Simulation summary

At the DFT-r2SCAN level, Er3CoGaS7 (No. 173) shows a θCW without 4f moments of 57 K.